Q: What does DFT-r2SCAN give for NaLiMn2Cl6 (space group Pmn21)?
A: The maximum altermagnetic splitting ΔE_max is 0.02 eV, the average AM spin splitting is 0.004 eV and the altermagnetic (AM) stabilisation energy ΔE = min(E_non-AM) − min(EAM) is 9.7 meV per magnetic atom.

Task: estimate the PBEsol+U result for ordered Hf0.25Zr0.25Ti0.5O2 (space group C222) (-1.5% biaxial strain in the (001) plane).
Answer: computed direct band gap 2.659 eV

Q: What does DD-r2SCANH with spin-orbit coupling give for Cs2CaTe2O6 (space group R-3m)?
A: The DD-r2SCANH minimum direct gap minus fundamental gap is 0.14 eV.

Task: estimate the DFT-r2SCAN result for Fe6Ge2P (space group P-62m).
Answer: enthalpy of formation -0.1 eV/atom

Q: What does DFT-r2SCAN give for Nb2PbC (space group P-3m1)?
A: The enthalpy of formation is -0.4 eV/atom.

Task: estimate the a learned potential, at 300 K with vibrations, on a structure that the potential relaxed and DFT didn't result for IrCo3As4 (space group Pm).
Answer: finite-temperature volume V at 300 K (MLIP, vibrations included) 14.02 Å^3/atom

Q: What does Boltzmann equation in PET-MAD, on a structure that the potential relaxed and DFT didn't give for NbLaCa2O6 (space group P2_1) (temperature: 300)?
A: The relative coherence contribution to the lattice thermal conductivity at 300 K (BTE, machine-learned potential) is 37 %, the four-phonon scattering rate normalized to the total rate for heat-carrying phonons at 300 K (BTE with MLP force constants) is 11 %, the phonon mean-free-path at a normalised accumulated thermal conductivity of 0.5 at 300 K (Peierls–Boltzmann equation, ML interatomic potential) is 9.9 nm, the a-axis lattice thermal conductivity at 300 K (BTE, machine-learned potential) is 1.81 W/mK, the BTE-calculated LTC along the b axis at 300 K using a machine-learning force field (MLFF) is 1.68 W/mK and the lattice thermal conductivity along [001] at 300 K obtained by solving the BTE with MLIP force constants is 1.57 W/mK.

Task: estimate the DFT-PBEsol result for hcp Re (space group P63/mmc) (at 2 GPa).
Answer: Debye temperature from elastic constants 404.2 K
As measured, Re (hcp, P63/mmc) at ambient pressure has a Debye temperature of 415 K.